{"formula": "IrCo₂Ag", "sg": "R-3m, No. 166", "xc": "PBEsol", "unit cell volume (hexagonal axes) [Å³]": 313.4, "number of formula units Z": 6}
{"formula": "TiTlAlAs₂", "sg": "P-4m2, No. 115", "xc": "PBE", "unit cell volume [Å³]": 131.8, "number of formula units Z": 1}